DFT-r2SCAN predicts that CrIr2Zn [P4/mmm] has a unit-cell volume (Z = 1) of 53.26 Å³. DFT (LDA) gives tetragonal MgZrZn [P4/nmm] a unit cell volume of 112.2 Å³ and a number of atoms in the cell of 6.